DFT results

When the inner-shell 1s electrons of O atoms in GdInO$_{3}$ (gadolinium indium oxide) [P6$_{3}$cm, hexagonal] (reference: IrO2, in space group 136) is calculated with r²SCAN, the E$_{B}$ referred to the valence-band maximum (VBM) is 527.78 eV, the core-level binding energy shift is -2.22 eV, the core-level shift in the initial-state approximation is -3.56 eV and the final-state contribution to the core-level shift is 1.34 eV. When the inner-shell 2p electrons of Ga atoms in Ga$_{7}$BN$_{8}$ [Cm, monoclinic] (reference: gallium, in space group 64) is calculated with r²SCAN, the E$_{B}$ referred to the valence-band maximum (VBM) is 1115.68 eV, the core-level binding energy shift is -0.72 eV, the core-level shift in the initial-state approximation is -2.17 eV and the final-state contribution to the core-level shift is 1.45 eV. When the inner-shell 2p electrons of Sc atoms in pyrochlore-type Sc$_{2}$Si$_{2}$O$_{7}$ (reference: scandium, in space group 194) is calculated with r²SCAN, the E$_{B}$ referred to the valence-band maximum (VBM) is 399.37 eV, the core-level binding energy shift is 1.07 eV, the core-level shift in the initial-state approximation is -1.45 eV and the final-state contribution to the core-level shift is 2.51 eV. When the inner-shell 1s electrons of O atoms in beta-Bi$_{2}$O$_{3}$ is calculated with HSE, the E$_{B}$ referred to the valence-band maximum (VBM) is 526.68 eV. When the inner-shell 2p3/2 electrons of V atoms in SrV$_{4}$O$_{9}$ (strontium vanadium oxide) [P4/n, tetragonal] is calculated with r2SCAN+U, the E$_{B}$ referred to the valence-band maximum (VBM) is 516.87 eV. We ran HSE on the inner-shell 1s electrons of B atoms in CaYO(BO$_{3}$) [Pnma, orthorhombic] and found that its E$_{B}$ referred to the valence-band maximum (VBM) is 188.17 eV. We ran HSE on the O 1s core level of YVO4 [I41/amd] and found that its E$_{B}$ referred to the valence-band maximum (VBM) is 526.43 eV. When the inner-shell 3d5/2 electrons of Ge atoms in Ge$_{4}$Se$_{3}$S [P$\bar{1}$, triclinic] is calculated with HSE, the E$_{B}$ referred to the valence-band maximum (VBM) is 29.28 eV. When the Sn 3d core level of SnWO4 [Pnna] (reference: white tin, in space group 141) is calculated with r²SCAN, the E$_{B}$ referred to the valence-band maximum (VBM) is 485.09 eV, the core-level binding energy shift is 0.19 eV, the core-level shift in the initial-state approximation is -1.39 eV and the final-state contribution to the core-level shift is 1.58 eV. We ran r²SCAN on the inner-shell 3d electrons of In atoms in orthorhombic InVO$_{4}$ (reference: indium, in space group 139) and found that its E$_{B}$ referred to the valence-band maximum (VBM) is 442.47 eV, its core-level binding energy shift is -1.43 eV, its core-level shift in the initial-state approximation is -3.16 eV and its final-state contribution to the core-level shift is 1.73 eV. When the inner-shell 2p3/2 electrons of V atoms in ZrVO$_{4}$ (zirconium vanadium oxide) [P2/c, monoclinic] is calculated with r2SCAN+U, the E$_{B}$ referred to the valence-band maximum (VBM) is 516.32 eV. When the inner-shell 3d5/2 electrons of Ge atoms in Ge$_{3}$Si [P$\bar{4}$m2, tetragonal] is calculated with HSE, the E$_{B}$ referred to the valence-band maximum (VBM) is 28.84 eV.